Sc₃YS₆ (P2₁/m), T/K = 300 by DFT-r2SCAN -> ω at 50% κph accumulation (100 nm grains) 88 cm⁻¹, ω at 90% κph accumulation (100 nm grains) 223 cm⁻¹
Ba3Zn3Bi (P63/m) by DFT-r2SCAN -> Bader volume averaged over Ba sites 34.3 Å3, Bader volume averaged over Zn sites 26.0 Å3, Bader volume averaged over Bi sites 63.4 Å3